First-principles data

## Ag3F14Zr2 in C2/m
r²SCAN results
conventional cell volume (38 atoms): 577.2 Å³
volume per atom: 15.19 Å³

## TaV2W3 in Cmmm
DFT-LDA results
volume of the unit cell (12 atoms): 177.7 Å³

## NbSi6TaV in P2
GGA-PBEsol results
volume of the conventional unit cell (Z = 1): 123.9 Å³

## In3Ga2Al2Sb7 in I-4m2
HISS results
cell volume: 868.6 Å³
number of formula units Z: 2

## S4SiZr in I-42m
optB86b-vdW results
unit-cell volume (12 atoms): 285.4 Å³

## fct FePt
PET-OMat-S (machine-learned potential) results
volume of the unit cell (2 atoms): 27.97 Å³

## Ba2AsI in R-3m
GGA-PBEsol results
volume of the conventional unit cell (hexagonal axes, 12 atoms): 481.5 Å³

## Zn2HfSiO6 in R3
GGA-PBEsol results
unit cell volume (hexagonal axes, Z = 3): 297.6 Å³

## LiZrNbAg in Pmm2
DFT-LDA results
volume of the conventional unit cell (8 atoms): 136.3 Å³

## Zn4(C2O4)(PO4)2·2H2O in P21/c
r²SCAN+rVV10 results
cell volume V (Z = 2): 513.8 Å³
volume per atom: 9.880 Å³

## As2BiGa4N in I-42m
PET-OMat-S (machine-learned potential) results
unit cell volume (Z = 2): 348.5 Å³

## BrCl5Rb2Zr in I4mm
DFT-LDA results
unit-cell volume (Z = 2): 478.0 Å³
volume per atom: 26.56 Å³

## BiSSbTe2 in C2/m
DFT-LDA results
cell volume (Z = 4): 598.1 Å³

## AlBN2 in Cm
rev-vdW-DF2 results
conventional cell volume (24 atoms): 243.4 Å³

## Ca2Te3Zn in P6_322
PET-OMat-S (machine-learned potential) results
conventional cell volume: 366.5 Å³
number of formula units Z: 2

## Mg5PdSi in P4/mmm
r²SCAN results
unit cell volume: 134.8 Å³
number of formula units Z: 1